Compound	Space group	Method	Result
Ba2CaTi3F18	Immm	PET-MAD-S 1.6 (machine-learned potential)	cell volume V (Z = 2) 990.2 Å³; volume per atom 20.63 Å³
B1 K2 Li1 P2	C2/m	DFT-r2SCAN	volume of the conventional unit cell 589.2 Å³; number of formula units Z 4; volume per atom 24.55 Å³
InGa3O6	R-3	DFT-PBEsol	cell volume V (hexagonal axes) 627.8 Å³; number of atoms in the cell 60
C2 N1 Zr6	P-31m	HSE12s	unit-cell volume (Z = 1) 152.2 Å³
Ca2 N3 P1	Cmce	r2SCAN+rVV10	conventional cell volume (48 atoms) 596.2 Å³
Cu1 In1 Mg2 Se4	I-42m	DFT-HSE06	volume of the unit cell (16 atoms) 410.6 Å³; volume per atom 25.66 Å³
Sc3AgRh2Ge3	Amm2	DFT-PBEsol	unit-cell volume 299.9 Å³; number of formula units Z 2
Co1 Gd2 In8	P4/mmm	PBE+U	unit cell volume (Z = 1) 262.5 Å³
Co1 Pd3	I4/mmm	DFT-r2SCAN	unit cell volume (8 atoms) 114.5 Å³
TlMgSbBr6	P312	DFT-r2SCAN	cell volume V (Z = 1) 316.0 Å³
CrMn3Ni2	Amm2	DFT-PBEsol	unit-cell volume (Z = 2) 125.1 Å³; volume per atom 10.42 Å³
anti-ThCr2Si2-type Gd2BiO2	-	DFT-r2SCAN	unit cell volume (Z = 2) 208.4 Å³; volume per atom 20.84 Å³
Hf1 N1 O2 Y1	Cm	DFT-r2SCAN	unit cell volume (Z = 6) 386.4 Å³
Co2 Cu1 Fe2 Y1	Amm2	DFT-r2SCAN	unit cell volume (12 atoms) 173.4 Å³
Ir6 Pt1 Rh1	P4/mmm	DFT-r2SCAN	unit cell volume (8 atoms) 114.2 Å³
Pb1 Sc2	P6_3/mmc	DFT-PBEsol	unit cell volume 136.1 Å³; number of atoms in the cell 6
Cu4 In1 P10	R3m	DFT-r2SCAN	cell volume V (hexagonal axes) 815.4 Å³; number of formula units Z 3
Be2 Mg1 P2	P-4m2	DFT-r2SCAN	volume of the conventional unit cell (Z = 1) 80.80 Å³; volume per atom 16.16 Å³
V2O5·3H2O	C2	r2SCAN+rVV10	unit cell volume (64 atoms) 688.6 Å³; volume per atom 10.76 Å³
Hf3 P4 Ta1	P3m1	SevenNet-l3i5 (machine-learned potential)	unit cell volume 140.1 Å³; number of formula units Z 1; volume per atom 17.51 Å³
NaCl-type barium telluride	-	PET-OMAD-S (machine-learned potential)	volume of the unit cell (Z = 4) 334.9 Å³; volume per atom 41.87 Å³
La2 Mg1 O6 Zr1	R3	SevenNet-l3i5 (machine-learned potential)	cell volume V (hexagonal axes, Z = 3) 411.7 Å³
As3 In4 P1	Pmm2	DFT-r2SCAN	unit-cell volume 222.2 Å³; number of formula units Z 1
Mo3 N4 W1	P2/m	DFT-r2SCAN	conventional cell volume 79.86 Å³; number of formula units Z 1